Simulation summary

r2SCAN predicts that trigonal AlHf3CN in P-3m1 has a mean Bader charge (Hf) of 1.68 e, a mean Bader charge (Al) of -0.88 e, a mean Bader charge (C) of -2.16 e and a mean Bader charge (N) of -1.99 e.

r2SCAN predicts that tetragonal Cr-Mn-Ir compound CrMnIr6 in P4/mmm has a mean Bader charge (Cr) of 1.15 e, a mean Bader charge (Mn) of 1.01 e and a mean Bader charge (Ir) of -0.36 e.

r2SCAN predicts that monoclinic Ir-Pd-Sn compound Ir3PdSn4 in P2/m has a mean Bader charge (Ir) of -0.96 e, a mean Bader charge (Pd) of -0.54 e and a mean Bader charge (Sn) of 0.86 e.

r2SCAN+rVV10 gives SrAl2Te4 in I422 a mean Bader charge (Sr) of 1.53 e, a mean Bader charge (Al) of 2.00 e and a mean Bader charge (Te) of -1.38 e.